Calculated properties

compound & space group & case & method & result \\
\hline
ZrPt9Sn2 & P4/mmm & - & r²SCAN & E_above_hull 0.0 meV atom⁻¹; cohesive energy (E_coh) 5.92 eV/atom; total DOS at the Fermi energy 0.27 per eV per atom; bare Sommerfeld coefficient 7.6 mJ/(mol K²); ρ 17.69 g/cm^3; E_form (SOC) -0.601 eV/atom \\
Fr3Te2Se2 & P-1 & - & r²SCAN+rVV10 & E_above_hull 62 meV atom⁻¹; total DOS at the Fermi energy 0.60 per eV per atom; bare Sommerfeld coefficient 9.87 mJ/(mol K²); ρ 5.73 g/cm^3; E_form (SOC) -0.900 eV/atom \\
CdMg3O4 & Cmmm & - & r²SCAN & lowest optical phonon frequency at Γ (imaginary shown as negative) 157.4 cm-1; mean coefficient of linear thermal expansion at T = 300 K 11.24 ppm/°C; Grüneisen coefficient at a temperature of 300 K 1.728; C_p at 300 K 160.56 J/(mol K); S(298.15 K) 140.08 J/(mol K) \\
BaRh2GaAs & I4mm & (100) plane strained biaxially by +1%, remaining dimensions unchanged & PBEsol+DMFT & electronic heat capacity coefficient 3.585 mJ/(mol K²) \\
triiron aluminide (Fe3Al) & P63/mmc & (10-11) surface, 9.0 Å slab & PBEsol+DMFT & electronic heat capacity coefficient 114.52 mJ/(mol K²) \\
Rb3Mn2S4 & C2/c & - & r²SCAN+rVV10 & E_above_hull 32 meV atom⁻¹; cohesive energy (E_coh) 3.66 eV/atom; total DOS at the Fermi energy 0.37 per eV per atom; bare Sommerfeld coefficient 7.83 mJ/(mol K²); ρ 3.29 g/cm^3 \\
La8As5P & I-4 & - & r²SCAN+rVV10 & E_above_hull 22 meV atom⁻¹; cohesive energy (E_coh) 5.31 eV/atom; total DOS at the Fermi energy 1.05 per eV per atom; bare Sommerfeld coefficient 34.7 mJ/(mol K²); ρ 6.58 g/cm^3 \\
Mn4SiO7 & P63 & - & r²SCAN+U & S_vib(50 K) 10 J/(mol K); S_vib(100 K) 48 J/(mol K); S_vib(200 K) 139 J/(mol K); S_vib(298 K) 218 J/(mol K); S_vib(600 K) 395 J/(mol K); S_vib(1000 K) 539 J/(mol K) \\
Ca3Cu2Ga4 & C2/m & - & r²SCAN & E_above_hull 25 meV atom⁻¹; cohesive energy (E_coh) 3.26 eV/atom; total DOS at the Fermi energy 0.48 per eV per atom; bare Sommerfeld coefficient 10.17 mJ/(mol K²); ρ 4.67 g/cm^3 \\
SrRuO4F & C2/m & - & PBEsol+DMFT & electronic heat capacity coefficient 30.765 mJ/(mol K²) \\
TiGa3 & Pm-3m & - & r²SCAN, harmonic & ω_upper/ω_lower of the lowest phonon gap (r2SCAN, 1 if none) 1; zero-point vibrational energy (ZPVE) from the r2SCAN meta-GGA 28.0 meV atom⁻¹; DFT (r2SCAN) vibrational entropy at T = 298 K 140.0 J/(mol K) \\
LiCu2P2 & I4/mmm & - & PBEsol & lowest optical phonon frequency at Γ (imaginary shown as negative) 91.77 cm-1; mean coefficient of linear thermal expansion at T = 300 K 16.36 ppm/°C; Grüneisen coefficient at a temperature of 300 K 1.821; C_p at 300 K 116.50 J/(mol K); S(298.15 K) 149.55 J/(mol K) \\